{"formula": "Sm2Mn2Co15", "sg": "R-3m", "case": "(11-23) surface", "xc": "r²SCAN", "surface energy [J/m2]": 2.01}
{"formula": "Ge(SO4)2 (germanium(IV) sulfate)", "sg": "C2/c", "xc": "r2SCAN+rVV10", "bulk modulus divided by modulus of rigidity": 1.53, "longitudinal sound velocity [km/s]": 3.43, "S-wave velocity V_S [km/s]": 2.03, "mean sound velocity v_m [km/s]": 2.24, "Debye temperature θ_D [K]": 285, "amorphous limit of the lattice thermal conductivity [W/m-K]": 0.76}